{"formula": "In2GeSe4", "sg": "C2/m, No. 12", "case": "Pd-for-Ge substitution", "xc": "the study of a defect in HSE06 (with r2SCAN+rVV10's lattice and size correction)", "defect's acceptor level by HSE06, above the valence-band top [eV]": 0.23, "defect's deepest level by HSE06, from the nearer band edge [eV]": 0.23}